Computed values

MACE-MPA-0 (machine-learned potential) predicts that La$_3$Pt$_2$N$_3$P$_2$ [No. 139] has a volume of the unit cell of 337.3 Å³ and a number of atoms in the cell of 20.
r²SCAN+U predicts that AgFe(SeO$_3$)$_2$ [No. 33] has a unit cell volume (40 atoms) of 565.2 Å³ and a volume per atom of 14.13 Å³.
DFT (PBEsol) gives Lu3ScOs8 [P3m1] a unit cell volume (12 atoms) of 202.1 Å³ and a volume per atom of 16.84 Å³.
WC gives TiFeNiGa [No. 216] (remark: not the ground state) a unit cell volume (16 atoms) of 194.0 Å³.
r²SCAN+D4 gives Nb3Se4 [P63/m] a volume of the conventional unit cell of 304.9 Å³ and a number of formula units Z of 2.
SevenNet-l3i5 (machine-learned potential) predicts that Sc$_2$BiO [No. 129] has a unit-cell volume (8 atoms) of 151.3 Å³.
r2SCAN meta-GGA predicts that HfTaNb$_2$ [No. 123] has a volume of the unit cell (4 atoms) of 76.24 Å³.
SevenNet-l3i5 (machine-learned potential) gives MnPt$_2$Ni$_9$ [No. 164] a unit cell volume of 141.0 Å³ and a number of atoms in the cell of 12.
r²SCAN+D3(BJ) gives HfVSe$_2$Te$_2$ [No. 8] a unit-cell volume (Z = 2) of 307.9 Å³ and a volume per atom of 25.65 Å³.
DFT (PBEsol) gives LaFe$_2$C$_2$ [No. 69] a unit cell volume of 240.3 Å³ and a number of atoms in the cell of 20.
r2SCAN meta-GGA predicts that rock-salt ZrC [Fm-3m] has a volume of the unit cell (8 atoms) of 104.6 Å³.
PET-MAD-S 1.6 (machine-learned potential) gives TiTa$_2$Nb$_3$N$_6$ [No. 8] a unit cell volume of 254.0 Å³ and a number of atoms in the cell of 24.
MACE-MPA-0 (machine-learned potential) gives SrZr3O6 [P4/mmm] a conventional cell volume of 144.6 Å³ and a number of atoms in the cell of 10.
r²SCAN+rVV10 predicts that Cs2SnGeBr6 [R3m] has a unit cell volume (hexagonal axes, 60 atoms) of 2174 Å³.
DFT (PBE) predicts that tetragonal lead titanate has a cell volume (5 atoms) of 70.27 Å³ and a volume per atom of 14.05 Å³.
vdW-DF gives In3AlSbAs3 [Cm] a unit cell volume of 502.2 Å³, a number of formula units Z of 2 and a volume per atom of 31.39 Å³.
PET-OMat-S (machine-learned potential) predicts that Cu2MgSnSTe3 [Cm] has a unit cell volume (Z = 2) of 447.0 Å³ and a volume per atom of 27.94 Å³.
DFT (PBEsol) predicts that MoW [P4/nmm] has a unit-cell volume of 62.01 Å³ and a number of atoms in the cell of 4.
LAK predicts that YInH$_6$O$_6$ [No. 174] has a cell volume of 121.0 Å³, a number of atoms in the cell of 14 and a volume per atom of 8.643 Å³.
DFT (PBE) gives CsCl-type AgZn a volume of the conventional unit cell of 32.30 Å³ and a number of atoms in the cell of 2.
PET-MAD-S 1.6 (machine-learned potential) predicts that MgCd$_3$Te$_4$ [No. 160] has a unit cell volume (hexagonal axes) of 835.3 Å³ and a number of formula units Z of 3.
PET-OMat-S (machine-learned potential) predicts that BaCu$_2$SnS$_4$ (CBTS) [No. 23] has a unit-cell volume of 398.5 Å³ and a number of atoms in the cell of 16.
HSE06 hybrid DFT gives Ag$_2$LiSbTe$_4$ [No. 121] a unit cell volume (16 atoms) of 534.4 Å³ and a volume per atom of 33.40 Å³.
DFT (PBE) predicts that Sc2CrRh5B2 [P4/mbm] has a cell volume (20 atoms) of 268.6 Å³.